DFT results

Compound & Symmetry & System & Method & Transition level above valence band (+1/0) [eV] & Transition level below conduction band (+1/0) [eV] & Transition level above valence band (0/-1) [eV] & Transition level below conduction band (0/-1) [eV] \\
\hline
WBaTeO$_{5}$F$_{2}$ & P2$_{1}$/c & antisite oxygen on the fluorine sublattice, site 4e at 0.42 0.03 0.6 & r2SCAN with HSE06 band edges & 1.34 & 3.20 & 1.36 & 3.18 \\